At the r2SCAN+U level, monoclinic CaMnO₁₂P₃Ti in Cc, no. 9 shows a hole effective density of states (Nv) at room temperature of 5.1e+19 cm^-3, an E(VB) − E(VB−1) in the spin channel of the valence-band maximum of 0.43 eV and a depth of the opposite-spin valence-band top below the VBM of 0.93 eV.

At the DFT-r2SCAN level, orthorhombic InNTi₃ in Cmmm, no. 65 shows a stiffness coefficient c55 of 78.9 GPa and a stiffness coefficient c66 of 93.3 GPa.

According to optB88-vdW, monoclinic Ca₂Pt₉Y in C2/m, no. 12 has a mean density of states in a window of roughly ±0.4 eV centred on E_F of 0.609 states/eV per atom.

At the r2SCAN+rVV10 level, trigonal BiSb₂Te₃ in P3̄m1, no. 164 shows an atomic volume of 33.3 Å^3/atom.

At the r2SCAN+rVV10 level, tetragonal I₄Rb₂Te in I4/mmm, no. 139 shows a ΔH_f of -1.03 eV atom⁻¹.

At the r2SCAN and r2SCAN+rVV10 level, rhombohedral Cl₆Cs₄Pb in R3̄c, no. 167 shows a static dielectric constant ε_0 of 7.1.

According to r2SCAN with HSE06 band edges, the point defect Ti_Al in monoclinic Al₂CaO₆Si in Cc, no. 9 (4a site at x = 0.3, y = 0.4, z = 0.97, growth conditions giving the lowest defect formation energy) (remark: further charges may be stable) has a defect formation energy ΔH_D,q (q = +1, E_F = E_V) of -3.61 eV, a defect formation energy ΔH_D,q (q = -1, E_F = E_V) of 7.57 eV, a defect formation energy ΔH_D,q (q = -2, E_F = E_V) of 13.56 eV and a defect formation energy ΔH_D,q (q = -3, E_F = E_V) of 20.90 eV.

At the DFT-r2SCAN level, tetragonal LiRu₅V₄ in P4/mmm, no. 123 shows a real part of the dielectric function at 633 nm of 9.5 and an imaginary part of the relative permittivity at 633 nm of 44.